intermetallic VMoPt₄ in Pmmm by GGA-PBEsol → volume of the unit cell (Z = 1) 87.22 Å³, volume per atom 14.54 Å³